First-principles data

Q: What does r2SCAN give for CoPt3O6 (Cmmm)?
A: The density is 11.03 g/cm³, the energy above competing phases is 43 meV/atom and the cohesive energy is 4.64 eV/atom.

Task: estimate the HSE06 + spin-orbit coupling result for conduction electrons in rhombohedral SrTiO3 (STO) (R-3c, no. 167).
Answer: highest power factor over relaxation time (with a coefficient of at least 100 microvolt per K, 300 K) 24 ×10¹⁰ W/(m K² s)

Task: estimate the r2SCAN result for hexagonal Mg3CuGa3Ge2 (P-62m, no. 189).
Answer: resistivity times mean free path along worst axis 17.8 ×10⁻¹⁶ Ω m²

Q: What does HSE06 give for monoclinic K2Li2SrF7 (C2/m, no. 12)?
A: The sizes of the largest moments within atomic spheres (F) is 0.48 μB.

Task: estimate the r2SCAN + spin-orbit coupling result for hexagonal CaAgBi (P6_3/mmc, no. 194) (remark: The undoped crystal's own electrons and holes change the coefficient by 10 μV/K or more up to 10²⁰ per cm³ at 300 K, up to 10²⁰ at 600 K and up to 10²⁰ at 900 K, and the second set's often at heavier doping and lower temperature too. Those values, of which some even have their sign reversed, hang on the overlap, and on giving electrons and holes the same relaxation time. r2SCAN can close a real gap. HSE06 gives these bands no gap).
Answer: undoped Seebeck coefficient with scattering by density of states (300 K) 0 μV/K, undoped Seebeck coefficient with scattering by density of states (600 K) 20 μV/K and undoped Seebeck coefficient with scattering by density of states (900 K) 21 μV/K

Q: What does r2SCAN give for CoIr3 (P4/mmm)?
A: The nearest neighbours (Co–Ir) is 2.60 Å and the nearest neighbours (Ir–Ir) is 2.70 Å.

Task: estimate the r2SCAN with HSE06 band edges result for F_O in monoclinic Ba2LaTaO6 (C2/m, no. 12) (site 4i at 0.27 0 0.2) (remark: further charges may be stable).
Answer: emission width at 300 K (hole capture at charge 0) 0.62 eV

Task: estimate the r2SCAN+U result for tetragonal Rb2KV2F7 (I4/mmm, no. 139).
Answer: electron mass (in the ab plane) 0.53 m_e and electron mass (along c) 0.68 m_e